{"formula": "cubic ZrMnRh2", "sg": "Fm-3m", "xc": "r2SCAN", "L*": 74, "redness (a*)": 4, "yellowness (b*)": 0.00, "metric chroma C*_ab": 4}